Computed values

MoBaF5 [P212121] by r2SCAN+U -> calculated minimum vertical gap between the valence and conduction bands 4.48 eV
columbite-type calcium metaniobate by hybrid DFT (HSE06) -> calculated minimum vertical gap between the valence and conduction bands 5.54 eV, calculated band gap with SOC 5.46 eV, ρ 4.71 g/cm^3, decomposition energy (negative if stable) -34 meV/atom; vs measured: density 4.78 g/cm³ (orthorhombic, single crystal, X-ray density, X-ray diffraction)
KSbF6 [P42/mcm] by DFT (r2SCAN) -> calculated minimum vertical gap between the valence and conduction bands 6.24 eV, calculated band gap with SOC 6.25 eV
RbLu2CuSeS3 [Cmcm] by hybrid DFT (HSE06) -> calculated minimum vertical gap between the valence and conduction bands 1.95 eV, calculated band gap with SOC 1.81 eV